DFT results

[r2SCAN] ZnSnGe2O6 in C2/c: rms displacement along one axis at 298 K (Zn) = 0.122 Å, rms displacement along one axis at 298 K (Sn) = 0.107 Å, rms displacement along one axis at 298 K (Ge) = 0.088 Å, rms displacement along one axis at 298 K (O) = 0.129 Å
[r2SCAN] Al2MnRh in I4/mmm: volume = 14 Å³ per atom
[r2SCAN] BFe2Mo in Cmcm: plasma frequency = 2.16 eV, rms Fermi velocity = 1.96 ×10⁵ m/s, resistivity times mean free path = 22.1 ×10⁻¹⁶ Ω m², lowest plasma frequency = 1.90 eV, highest plasma frequency = 2.40 eV, resistivity times mean free path along best axis = 20.1 ×10⁻¹⁶ Ω m²
[r2SCAN+rVV10 shifted to the HSE06 gap] C12H20N2O2 in C2/c: onset of direct absorption at 1 per μm = 4.70 eV, calculated onset above band gap = 1.37 eV, onset of direct absorption at 10 per μm = 6.09 eV, direct absorption at 589 nm = 0.00 per μm, efficiency of an ideal solar cell 0.5 μm thick by direct absorption = 0.0 %
[r2SCAN] HfPdTi in P4/nmm: electrons per atom (filled shells, Hf 5d) = 3.0, band centre from the Fermi level (filled shells, Hf 5d) = -1.90 eV, electrons per atom (filled shells, Ti 3d) = 2.9, band centre from the Fermi level (filled shells, Ti 3d) = -1.46 eV, electrons per atom (filled shells, Pd 4d) = 9.2, band centre from the Fermi level (filled shells, Pd 4d) = -3.97 eV
[r2SCAN+rVV10] Ag3Cl6Na in Cmmm: states at the Fermi level per eV per atom of its element (Ag 4d) = 0.40, states at the Fermi level per eV per atom of its element (Cl 3p) = 0.32
[r2SCAN] AlCo4Fe3 in P4/mmm: states at the Fermi level = 0.18 per eV per atom
[r2SCAN] ScNiAl in Pnma: permittivity at 633 nm (ε1) = -0.34, permittivity at 633 nm (ε2) = 22
[r2SCAN+rVV10] YPO4·2H2O in C2/c: shear modulus = 31.2 GPa, Young's modulus = 83.0 GPa, Poisson ratio = 0.33, density = 3.21 g/cm³, hydrostatic bulk modulus = 77.3 GPa, universal anisotropy index = 1.6; vs expt.: density = 3.05 g/cm³ (weinschenkite, gypsum type, calculated from X-ray cell, pure artificial material)
[r2SCAN] Ba2InPt2Sn3 in Cm: mean Bader charge (Ba) = 1.25 e, mean Bader charge (Pt) = -1.38 e, mean Bader charge (In) = 0.10 e, mean Bader charge (Sn) = 0.05 e
[r2SCAN] Al2Ru2Sc in P4/mbm: reflectance (450 nm) = 45 %, reflectance (550 nm) = 58 %, reflectance (633 nm) = 58 %, reflectance (650 nm) = 58 %
[r2SCAN] Ga3La4Pt in Pmm2: formation energy = -0.8 eV per atom
[r2SCAN] CoInSc2 in P4/mmm (remark: metallic, and in good metals electrons carry most of the heat): bulk over shear modulus = 1.61, longitudinal sound speed = 5.20 km/s, transverse sound speed = 3.03 km/s, mean sound speed = 3.36 km/s, Debye temperature = 374 K, minimum lattice thermal conductivity = 0.88 W/(m K)
[r2SCAN] Er2Mg2Ru in I4/mmm: width of hyperbolic range = 0.00 eV, mean interband ε2 from 800 to 2500 nm = 26
[r2SCAN+rVV10] HfLa2Te5 in Pnma: volume = 31 Å³ per atom
[r2SCAN+rVV10] BiInS5Sr2 in Cmc21 (remark: without LO-TO splitting): highest zone-center phonon = 363 cm⁻¹